First-principles data

## CdGeN2 [P21/c]
SevenNet-0 (machine-learned potential) results
unit-cell volume (16 atoms): 231.4 Å³

## Rh3Cu [P-6m2]
DFT (PBEsol) results
unit-cell volume: 52.56 Å³
number of atoms in the cell: 4